First-principles data

LuCr2Ga4 (I4/mmm, no. 139)
functional: r2SCAN
conventional cell volume: 228.6 Å³
number of formula units Z: 2

La4Cu6MnS10 (P-1, no. 2)
functional: revTPSS
unit cell volume: 397.9 Å³
number of atoms in the cell: 21

In3GaP4 (I-43m, no. 217)
functional: PBEsol
unit-cell volume: 308.8 Å³
number of formula units Z: 2

CsGa4As3Se2 (P-4m2)
functional: r2SCAN+rVV10
unit-cell volume: 252.0 Å³
number of formula units Z: 1

Ti4Cr2Ge5 (Ibam, no. 72)
functional: PBEsol
volume of the conventional unit cell: 631.8 Å³
number of atoms in the cell: 44

ZrNb2WC4 (R3m, no. 160)
functional: r2SCAN+rVV10
cell volume V (hexagonal axes, 24 atoms): 271.9 Å³

WMoGe2As2 (Cm, no. 8)
functional: HSE06
conventional cell volume: 198.8 Å³
number of formula units Z: 2

K2SBr6 (Fm-3m, no. 225)
functional: PBEsol+D3(BJ)
cell volume V (Z = 4): 987.4 Å³

ScAuAl2 (Cmcm, no. 63)
functional: r2SCAN+rVV10
unit-cell volume (16 atoms): 282.7 Å³

marcasite-type RuSb2 (Pnnm)
functional: r2SCAN+rVV10
volume of the unit cell (6 atoms): 127.6 Å³

SnH3BrClF (Pnma, no. 62)
functional: rVV10
volume of the unit cell: 565.5 Å³
number of atoms in the cell: 28
volume per atom: 20.20 Å³

ScGaO3 (R3c, no. 161)
functional: PBEsol
volume of the unit cell (hexagonal axes): 320.9 Å³
number of formula units Z: 6

CdMg5S4Te2 (P3m1)
functional: HSE06
unit cell volume (12 atoms): 317.4 Å³
volume per atom: 26.45 Å³

WSi5C6 (P3m1, no. 156)
functional: MS-PBEl
conventional cell volume: 130.4 Å³
number of atoms in the cell: 12
volume per atom: 10.87 Å³

Rh4H3 (Pm-3m, no. 221)
functional: r2SCAN+rVV10
conventional cell volume: 62.23 Å³
number of atoms in the cell: 7

Ba3SrO3 (R3m, no. 160)
functional: r2SCAN
cell volume V (hexagonal axes, Z = 3): 638.8 Å³

CaNi2Al (P63/mmc, no. 194)
functional: r2SCAN+rVV10
conventional cell volume (Z = 2): 141.8 Å³
volume per atom: 17.73 Å³

GeSi3C3Sn (P3m1, no. 156)
functional: LDA
conventional cell volume (Z = 2): 217.4 Å³
volume per atom: 13.59 Å³

MnFeB2 (Amm2, no. 38)
functional: r2SCAN
cell volume V: 66.40 Å³
number of atoms in the cell: 8
volume per atom: 8.300 Å³

ordered Si0.5Sn0.5O2 (Cmmm, no. 65)
functional: HSE06
unit cell volume (12 atoms): 117.5 Å³

KAgI2 (C2/c, no. 15)
functional: r2SCAN+rVV10
cell volume (64 atoms): 2426 Å³
volume per atom: 37.91 Å³

Y5Al3N8 (C2/m)
functional: PET-OMat-S (machine-learned potential)
volume of the conventional unit cell: 414.6 Å³
number of atoms in the cell: 32
volume per atom: 12.96 Å³

BaGa5 (P6/mmm)
functional: r2SCAN
volume of the unit cell: 135.2 Å³
number of atoms in the cell: 6

Ta2NbCo3Si3 (Amm2)
functional: r2SCAN
unit cell volume: 238.5 Å³
number of atoms in the cell: 18
volume per atom: 13.25 Å³

SnPb5S2Te4 (Cm)
functional: r2SCAN
unit cell volume: 775.2 Å³
number of formula units Z: 2

NaBi3S5 (C2/c, no. 15)
functional: r2SCAN+rVV10
unit cell volume: 1868 Å³
number of formula units Z: 8
volume per atom: 25.94 Å³

PtCo3B2 (Fmm2)
functional: PET-OMat-S (machine-learned potential)
unit cell volume: 232.0 Å³
number of atoms in the cell: 24

NaGaGe2Se6 (Cc, no. 9)
functional: r2SCAN+rVV10
unit cell volume (40 atoms): 1084 Å³
volume per atom: 27.11 Å³

eskolaite (Cr2O3)
functional: CHGNet 0.3.0 (machine-learned potential)
volume of the conventional unit cell (hexagonal axes): 308.5 Å³
number of atoms in the cell: 30

Th2Ge2As (I4/mmm, no. 139)
functional: r2SCAN+rVV10
unit-cell volume: 493.8 Å³
number of atoms in the cell: 20

ordered Ga0.5Al1.5Se3 (R-3, no. 148)
functional: SevenNet-l3i5 (machine-learned potential)
unit cell volume (hexagonal axes, 30 atoms): 665.4 Å³
volume per atom: 22.18 Å³

NiFe2SiO6 (P-1)
functional: r2SCAN+U
cell volume V: 209.2 Å³
number of formula units Z: 2